InV4Te8 [F-43m, No. 216] by r2SCAN+rVV10 → V_zz at the In nucleus 1.11 ×10²¹ V/m², In-site field-gradient asymmetry parameter 0.00, In quadrupolar coupling magnitude 20.8 MHz, position of the highest-frequency peak in the indium NQR spectrum 3.47 MHz, V_zz at the V nucleus 3.79 ×10²¹ V/m², V-site field-gradient asymmetry parameter 0.14